Calculated properties

Q: What does PET-OMAD-S (machine-learned potential) give for Sc3PbS4 (Pm-3m) (remark: doubtful: the cell and its end members may not have kept one structure)?
A: The ΔE_mix vs. Fm3̄m ScS and Fm3̄m PbS is 219.8 meV/atom.